* SnPb3Te4 (Pm-3m), positive charge carriers (holes): r2SCAN with spin–orbit coupling (remark: The undoped crystal's own electrons and holes change the coefficient by 10 μV/K or more up to 10¹⁹ per cm³ at 300 K, up to 10²⁰ at 600 K and up to 10²⁰ at 900 K, and the second set's often at heavier doping and lower temperature too. Those values, of which some even have their sign reversed, hang on the overlap, and on giving electrons and holes the same relaxation time. r2SCAN can close a real gap. HSE06 gives these bands no gap) Seebeck coefficient (1e+19 cm⁻³ doping, 300 K) 39 μV K⁻¹, Seebeck coefficient (1e+20 cm⁻³ doping, 300 K) 62 μV K⁻¹, Seebeck coefficient (1e+21 cm⁻³ doping, 300 K) 43 μV K⁻¹
* (112) RhScSi2 surface (Pnma): r²SCAN E_vac − E_F 4.35 eV